DFT results

Compound  Symmetry  System  Functional  Remark  Surface energy [J/m2]
cubic Cs6BaCl8 (cesium barium chloride)  Fm-3m  (210) surface plane  r2SCAN  -  0.2
spinel MnV2O4(311) slab  -  -  r2SCAN  may be polar  1.5